First-principles data

When YCuAuGe2 [I-4m2] is calculated with r2SCAN meta-GGA, the electronic density of states at the Fermi level N(E_F) is 0.20 per eV per atom. We ran r2SCAN meta-GGA on BiCu6S6 [Cm] and found that its electronic density of states at the Fermi level N(E_F) is 0.59 per eV per atom.